[r2SCAN+U] HgCr2P4O14 (P-1): unsigned on-site spin magnetic moment (Cr, w/ SOC) = 2.40 μ_B
[r2SCAN+rVV10] In3Te (P4/mmm): formation energy = -0.09 eV/atom
[PBEsol] SnAg2GeBr6 (R3), -4.5% uniaxial strain along [0001]: lowest optical phonon frequency at Γ (imaginary shown as negative) = 31.62 cm^-1
[SevenNet-0 (machine-learned potential)] CdNi (Pnma): formation energy = 0.06 eV/atom
[r2SCAN] CoSn-type PbRh: mean Bader basin volume V_Bader of Rh = 18.0 Å³, mean Bader basin volume V_Bader of Pb = 23.9 Å³
[HSEsol] Nb: unit cell dimension a = 3.272 Å; vs experiment: a = 3.294 Å
[HSE06] AuAg4In (C2/m), (100) surface, 4.3 Å film (remark: doubtful: it includes the strain energy of another functional's geometry): γ_surf = 0.86 J/m²
[r2SCAN] V2BaAs2 (I4/mmm): reflectance at a wavelength of 450 nm = 35 %, reflectance at a wavelength of 550 nm = 32 %, reflectance at a wavelength of 633 nm = 29 %, reflectance at a wavelength of 650 nm = 31 %
[r2SCAN+rVV10 with HSE06 band edges] tetragonal BST50(100) [perovskite (110)] grown on monoclinic gallium(III) selenide (010): E_v(BaSrTi2O6) - E_v(Ga2Se3) = -2.76 eV, E_c(BaSrTi2O6) - E_c(Ga2Se3) = -1.51 eV
[r2SCAN] (10-10) InPdY surface (P-62m), outermost layer half a layer of InPdY, subsurface In: γ_surf = 1.32 J/m²
[r2SCAN] AlCu3Sc4 (P4/mmm): G = 47.0 GPa, modulus of elasticity = 120 GPa, Poisson's ratio σ = 0.28, density ρ = 4.67 g/cm³, bulk modulus (K) = 90.7 GPa, universal anisotropy index A^U = 0.77
[r2SCAN] Cr2MnSe3S (Cm), at 600 K: median mean free path of heat-carrying phonons = 10 nm, thermal-conductivity-weighted median phonon group velocity = 2.5 km s⁻¹, median heat-carrier lifetime = 4.1 ps
[r2SCAN] ZnAu2AgMg2Sc2 (P-4m2): Zn 3d PDOS per atom integrated over occupied states = 10, band center ε_3d − E_F of occupied Zn states = -7.49 eV
[r2SCAN] Ru2La2Si (C2/c): elastic constant C11 = 138 GPa, elastic constant C12 = 68.2 GPa, elastic constant C13 = 86.7 GPa, elastic constant C22 = 89.9 GPa, elastic constant C23 = 87.9 GPa, elastic constant C33 = 167 GPa
[OFR2] IrO2 (P42/mnm), +1% uniaxial strain along [100]: DOS near E_F (about ±0.2 eV) = 0.500 states/eV per atom, E_strained − E_unstrained = 0.283 meV per atom, stress along the uniaxial loading direction (positive for tension) = 0.876 GPa
[r2SCAN] TaNpLa2N6 (P21/c): Np 5f PDOS per atom integrated over occupied states = 3.7, occupied Np 5f band centre relative to the VBM = -2.04 eV, Ta 5d PDOS per atom integrated over occupied states = 2.6, occupied Ta 5d band centre relative to the VBM = -3.63 eV, N 2p PDOS per atom integrated over occupied states = 3.8, occupied N 2p band centre relative to the VBM = -2.47 eV